DFT results

We ran LDA on K3Rb3H4F2 (C2) and found that its electron effective mass is 0.60 electron masses.

We ran r2SCAN on the Ni-Cu-Au compound Ni2Cu8Au (#12) and found that its field gradient Vzz (Ni) is -0.49 ×10²¹ V/m², its field gradient's asymmetry (Ni) is 0.10, its quadrupole coupling size (Ni) is 1.93 MHz and its highest NQR line (Ni) is 0.966 MHz.

We ran r2SCAN on the Nb-Mo compound Nb3Mo5 (#229) and found that its phonon-limited resistivity at 300 K is 4.6 μΩ cm.

When gallium tantalate (#12) is calculated with r2SCAN, the lowest optical phonon at the zone centre (negative if imaginary) is 88.01 cm⁻¹, the mean lattice thermal conductivity at 300 K is 8.873 W/(m K) and the mean lattice thermal conductivity at 300 K with a single isotope of each element is 8.884 W/(m K).

When yttrium palladium boride (YPd2B) (#180) is calculated with r2SCAN, the volume is 16.2 Å³ per atom.

When demicheleite-(Br) (BiSBr) (Pnma) (at 300 K) is calculated with r2SCAN+rVV10, the median speed (heat carriers along the worst direction) is 0.83 km/s and the median lifetime (heat carriers along the worst direction) is 16 ps.

When LaYNiPd (Amm2) is calculated with r2SCAN, the colour CIELAB (L*) is 77, the colour CIELAB (a*) is 2, the colour CIELAB (b*) is 2 and the colour CIELAB (C*) is 3.

When potassium nickel phosphide (KNi4P2) (#166) is calculated with Meep, on r2SCAN, the wire-grid extinction ratio at 365 nm is 16.4 dB and the wire-grid transmittance at 365 nm is 63 %.